CrO24P6Sn3 [R3, No. 146]; r2SCAN; bulk modulus: 61 GPa
Cr2HfZrTa2C6 [Pmn21], 2 + 2 superlattice; PBEsol (remark: not the ground state); formation energy: -0.43 eV per atom
Cu2HgO4Rb4 [Pmna, No. 53]; r2SCAN+U; free path beyond which half of the heat is carried at 300 K by the Boltzmann equation in r2SCAN+U: 5.9 nm; share of the heat-carrying phonons' scattering that is by four-phonon collisions at 300 K by the Boltzmann equation in r2SCAN+U: 19.0 %
largely disordered PtY on amorphous ZrO2 with 4.5 O/nm² between them; r2SCAN (remark: a learned potential made the glass; this method failed its lab check); effective work function: 3.547 eV
F7SbSr [P-1, No. 2]; HSE06; electronic permittivity: 2.04; refractive index: 1.43; birefringence: 0.011; reflectance below the gap: 0.031; electronic polarisability: 8.22 Å³ per formula unit
Cr2GaTe4 [Fd-3m, No. 227]; r2SCAN with spin–orbit coupling; spin magnetisation: 0.41 T
SSe3Zn4 [R3m, No. 160], vacancy on the Se sublattice, 3a position (0, 0, 0.81), optimal growth conditions for forming this defect; r2SCAN with HSE06 band edges (remark: further charges may be stable); formation energy with Fermi level at valence band top (charge +2): -0.41 eV; formation energy with Fermi level at valence band top (charge +1): 1.29 eV; formation energy with Fermi level at valence band top (charge 0): 2.08 eV; formation energy with Fermi level at valence band top (charge -1): 4.40 eV; formation energy with Fermi level at valence band top (charge -2): 6.54 eV
HfO4Ti [P-421m, No. 113], +1.6% biaxial strain parallel to (001), zero out-of-plane strain; MS2; energy relative to the unstrained cell: 8.221 meV/atom; mean in-plane stress, positive in tension: 7.160 GPa